Rb3Co2PaO6 [C2/m, no. 12] was studied in DFT-HSE06, where its largest unsigned sphere-projected magnetic moment among cobalt sites equals 2.66 μB.
The (10-1) surface of Th6N5 [C2/m] was studied in DFT-r2SCAN, where its specific surface energy equals 1.13 J/m2.
Within r²SCAN+rVV10, C12H14O10 [P-1, no. 2] is found to have a hole mass along the a-axis of 11 m_e.
Within r²SCAN+U, Mn4SiO7 [P63, no. 173] (at a temperature of 600 K) is found to have a lattice contribution to the thermal conductivity parallel to a of 1.8 W/m-K, a lattice contribution to the b-axis thermal conductivity of 1.8 W/m-K and a c-axis lattice thermal conductivity of 3.6 W/m-K.
InPS4 [P-42c, no. 112] was studied in r²SCAN+rVV10, where its main component Vzz of the EFG tensor at S equals 18.0 ×10²¹ V/m², its S quadrupolar asymmetry parameter ηQ equals 0.75, its S quadrupolar coupling constant CQ (absolute value) equals 30.2 MHz and its highest-frequency S NQR line equals 16.5 MHz.
Within r²SCAN+SOC, a neutral In monovacancy (V_In) in PdIn2 [I4/mcm, no. 140] (supercell of 24 atoms) is found to have a mean density of states in a window of roughly ±0.4 eV centred on EF of 0.386 states/eV per atom.
Within r²SCAN+U+rVV10, sinkankasite (MnAl(HPO4)2(OH)·6H2O) is found to have an average net Bader charge per Mn atom of 1.63 e, an average net Bader charge per Al atom of 2.62 e, an average net Bader charge per H atom of 0.64 e, an average net Bader charge per P atom of 3.88 e and an average net Bader charge per O atom of -1.44 e.
Within EAM (force field), Ta3Ni4 [I4/mmm] (remark: doubtful: it relaxed to a cell whose proportions differ from the given one's by over 8%) is found to have an elastic modulus C11 of 122.4 GPa, an elastic modulus C12 of 144.5 GPa, an elastic modulus C13 of 117.2 GPa, an elastic modulus C33 of 168.8 GPa and an elastic modulus C44 of 64.64 GPa.